Computed values

At the HSE level, H_i in CuPt-ordered In0.5Ga0.5P shows a (+1/−1) transition level above the valence band of 1.20 eV and a (+1/−1) transition level below the conduction band of 0.29 eV. According to r²SCAN with HSE06 band edges, Al_Zn in MgZn2O3 [Imm2, orthorhombic] (remark: further charges may be stable) has a (+1/0) donor level above the valence band of 3.14 eV and a (+1/0) donor level below the conduction band of 0.06 eV.